First-principles data

Formula & Space group & Theory & Result \\
\hline
HfNiPdGa & F-43m & r2SCAN & volume of the conventional unit cell 240.3 Å³; number of atoms in the cell 16 \\
Rb$_{2}$GeSb$_{2}$ & No. 72 & PBEsol & unit cell volume (20 atoms) 783.6 Å³ \\
Ti$_{8}$C$_{3}$N & No. 186 & r2SCAN & volume of the conventional unit cell (24 atoms) 311.0 Å³; volume per atom 12.96 Å³ \\
In2Al2PAs3 & Pmm2 & PET-OMat-S (machine-learned potential) & unit cell volume 204.6 Å³; number of formula units Z 1 \\